Calculated properties

At the r²SCAN level, Li<sub>4</sub>ZrO<sub>4</sub> (No. 63) shows a volume per atom of 10.6 Å^3/atom.